Simulation summary

Calculations on Cs₂Al₂As₂O₇(010) surface in Imm2, no. 44 (outermost layer AlO, subsurface As, from the bulk band edges) with HSE06 hybrid DFT yield a surface IP of 6.9 eV.